First-principles data

With r2SCAN, we obtain for Ca2Ag3GaAl4 (space group P-4m2) an interband ε2 (0.5 eV) of 97, an interband ε2 (0.75 eV) of 38, an interband ε2 (1 eV) of 20, an interband ε2 (1.25 eV) of 14, an interband ε2 (1.5 eV) of 15 and an interband ε2 (2 eV) of 16.
Calculations on Ca2MgPd3Sn4 (space group P-4m2) with r2SCAN yield an interband ε2 (0.5 eV) of 82, an interband ε2 (0.75 eV) of 33, an interband ε2 (1 eV) of 23, an interband ε2 (1.25 eV) of 19, an interband ε2 (1.5 eV) of 16 and an interband ε2 (2 eV) of 7.0.
With r2SCAN, we obtain for CaMgIn (space group I4/mmm) an interband ε2 (0.5 eV) of 49, an interband ε2 (0.75 eV) of 30, an interband ε2 (1 eV) of 23, an interband ε2 (1.25 eV) of 24, an interband ε2 (1.5 eV) of 23 and an interband ε2 (2 eV) of 13.
With r2SCAN, we obtain for Pd7Sb3 (space group C2/m) an interband ε2 (3 eV) of 9.7 and an interband ε2 (5 eV) of 7.7.
Calculations on Hf2VAuN (space group P4/mmm) with r2SCAN yield an interband ε2 (3 eV) of 13 and an interband ε2 (5 eV) of 7.6.
Calculations on Y2Rh5Zn2In (space group P4/mbm) with r2SCAN yield an interband ε2 (0.5 eV) of 67, an interband ε2 (0.75 eV) of 36, an interband ε2 (1 eV) of 24, an interband ε2 (1.25 eV) of 29, an interband ε2 (1.5 eV) of 28 and an interband ε2 (2 eV) of 16.
Calculations on TiIrPtZn (space group F-43m) with r2SCAN yield an interband ε2 (0.5 eV) of 63, an interband ε2 (0.75 eV) of 40, an interband ε2 (1 eV) of 20, an interband ε2 (1.25 eV) of 15, an interband ε2 (1.5 eV) of 15 and an interband ε2 (2 eV) of 21.
Calculations on Cu7Ag (space group C2/m) with r2SCAN yield an interband ε2 (3 eV) of 6.5 and an interband ε2 (5 eV) of 6.4.
With r2SCAN, we obtain for ordered Ga0.3Al0.7 (space group C2/m) an interband ε2 (3 eV) of 5.8 and an interband ε2 (5 eV) of 1.1.
With r2SCAN, we obtain for Ni2Cu3Ga8 (space group Cmmm) an interband ε2 (0.5 eV) of 87, an interband ε2 (0.75 eV) of 31, an interband ε2 (1 eV) of 15, an interband ε2 (1.25 eV) of 10, an interband ε2 (1.5 eV) of 9.6 and an interband ε2 (2 eV) of 19.
Calculations on Sr2Au6Al (space group Fm-3m) with r2SCAN yield an interband ε2 (0.5 eV) of 16, an interband ε2 (0.75 eV) of 27, an interband ε2 (1 eV) of 30, an interband ε2 (1.25 eV) of 34, an interband ε2 (1.5 eV) of 29 and an interband ε2 (2 eV) of 19.
With r2SCAN, we obtain for AuSn4SeS2 (space group P2/m) an interband ε2 (0.5 eV) of 65, an interband ε2 (0.75 eV) of 34, an interband ε2 (1 eV) of 31, an interband ε2 (1.25 eV) of 32, an interband ε2 (1.5 eV) of 32 and an interband ε2 (2 eV) of 23.
Calculations on Sc3NiPd (space group P21/m) with r2SCAN yield an interband ε2 (3 eV) of 12 and an interband ε2 (5 eV) of 8.2.
Calculations on Ca3Au9In2 (space group Immm) with r2SCAN yield an interband ε2 (3 eV) of 5.3 and an interband ε2 (5 eV) of 5.4.
Calculations on Mg2Pd2Pt4B (space group I4/mmm) with r2SCAN yield an interband ε2 (3 eV) of 11 and an interband ε2 (5 eV) of 5.8.
Calculations on In5Sn (space group C2/m) with r2SCAN yield an interband ε2 (0.5 eV) of 85, an interband ε2 (0.75 eV) of 36, an interband ε2 (1 eV) of 26, an interband ε2 (1.25 eV) of 24, an interband ε2 (1.5 eV) of 29 and an interband ε2 (2 eV) of 27.